Calculated properties

formula & space group & functional & result \\
\hline
BaFe2Se3 (barium iron selenide) & No. 62 & DFT (PBEsol) & unit cell volume (24 atoms) 538.3 Å³; volume per atom 22.43 Å³ \\
LaSbRu2O6 & R3 & DFT (PBE) & volume of the unit cell (hexagonal axes, 30 atoms) 372.6 Å³ \\
WPt2S6 & C2/m & r2SCAN+rVV10 & unit cell volume 356.1 Å³; number of atoms in the cell 18; volume per atom 19.78 Å³ \\
YInS3 (yttrium indium sulfide) & No. 62 & r2SCAN meta-GGA & volume of the unit cell 442.4 Å³; number of atoms in the cell 20 \\
intermetallic Hf3Zn2CdGa6 & No. 12 & r2SCAN meta-GGA & unit cell volume (24 atoms) 402.7 Å³ \\
CuGaI4 (copper gallium iodide) & No. 112 & r2SCAN+rVV10 & conventional cell volume 417.2 Å³; number of atoms in the cell 12 \\
intermetallic NaHf4Rh3Au2 & No. 123 & r2SCAN meta-GGA & unit cell volume (Z = 1) 186.0 Å³ \\
Ba3P2S8 & P-3m1 & r2SCAN meta-GGA & unit cell volume (13 atoms) 336.1 Å³; volume per atom 25.85 Å³ \\